First-principles data

Task: estimate the MACE-MPA-0 (machine-learned potential) result for orthorhombic H₄KPd₂Rb₃ (Amm2).
Answer: unit cell volume 467.4 Å³ and number of formula units Z 2

Q: What does r2SCAN give for monoclinic CGeSi₄Sn₂ (Pm)?
A: The unit cell volume (8 atoms) is 167.1 Å³ and the volume per atom is 20.89 Å³.

Q: What does MS1 give for orthorhombic AsRuSb (Pmn2₁)?
A: The unit cell volume is 113.0 Å³, the number of atoms in the cell is 6 and the volume per atom is 18.84 Å³.

Task: estimate the PBEsol result for monoclinic Bi₂CdO₆ (C2/m).
Answer: unit cell volume 232.1 Å³ and number of atoms in the cell 18

Q: What does PET-OMat-S (machine-learned potential) give for orthorhombic Al₃AsPSb (C222₁)?
A: The unit cell volume (24 atoms) is 591.1 Å³.

Q: What does r2SCAN give for MgGa2Se3Te (C2)?
A: The unit cell volume is 764.0 Å³ and the number of atoms in the cell is 28.

Q: What does r2SCAN+rVV10 give for triclinic Ag₄Te₄W (P-1)?
A: The unit cell volume (Z = 8) is 1780 Å³.

Q: What does MACE-MPA-0 (machine-learned potential) give for trigonal C₄HfMoSi₂ (P3m1) (remark: doubtful: it relaxed to a cell whose proportions differ from the given one's by over 8%)?
A: The unit cell volume (Z = 1) is 98.05 Å³.

Task: estimate the PBEsol result for rhombohedral CSc₃ (R-3m).
Answer: unit cell volume (hexagonal axes, Z = 3) 228.9 Å³

Q: What does r2SCAN give for orthorhombic CdMgO₄Rb₄ (I222)?
A: The unit cell volume is 401.2 Å³ and the number of atoms in the cell is 20.

Q: What does LDA give for VCr3Pt12 (Im-3m)?
A: The unit cell volume is 451.6 Å³ and the number of atoms in the cell is 32.

Task: estimate the PBEsol result for rhombohedral As₂GaSb (R3m).
Answer: unit cell volume (hexagonal axes) 334.2 Å³ and number of atoms in the cell 12

Task: estimate the PBEsol result for zinc-blende BP (F-43m).
Answer: unit cell volume 92.36 Å³ and number of atoms in the cell 8

Task: estimate the r2SCAN+rVV10 result for triclinic C₁₆H₂₀CoN₁₄S₂ (P-1).
Answer: unit cell volume (Z = 1) 537.4 Å³ and volume per atom 10.14 Å³

Task: estimate the r2SCAN result for cubic F₆K₃Lu (Fm-3m).
Answer: unit cell volume (Z = 4) 774.4 Å³

Task: estimate the PET-MAD-S 1.6 (machine-learned potential) result for AgGaTe2 (I4/mcm).
Answer: unit cell volume (Z = 4) 424.2 Å³

Q: What does r2SCAN give for Cu3Ag (C2/m)?
A: The unit cell volume is 103.8 Å³ and the number of atoms in the cell is 8.

Q: What does MACE-MPA-0 (machine-learned potential) give for monoclinic BiHfO₆Sr₂ (P2₁/c)?
A: The unit cell volume is 299.0 Å³, the number of atoms in the cell is 20 and the volume per atom is 14.95 Å³.

Task: estimate the PBE+D3 result for orthorhombic CdO₄SiZn (Imma).
Answer: unit cell volume 308.2 Å³ and number of atoms in the cell 28

Task: estimate the LDA result for orthorhombic N₃WY (Cmcm).
Answer: unit cell volume 261.1 Å³ and number of formula units Z 4

Task: estimate the r2SCAN result for cubic O₄Sc₂Sr (Fd-3m).
Answer: unit cell volume (56 atoms) 793.0 Å³

Q: What does r2SCAN give for CaHgZn2S4 (I-42m)?
A: The unit cell volume (16 atoms) is 376.5 Å³ and the volume per atom is 23.53 Å³.

Task: estimate the r2SCAN result for orthorhombic GeHfO₄ (Cmmm).
Answer: unit cell volume (12 atoms) 130.8 Å³

Q: What does r2SCAN+U give for rhombohedral F₆FeSr (R-3m)?
A: The unit cell volume (hexagonal axes, Z = 3) is 301.0 Å³ and the volume per atom is 12.54 Å³.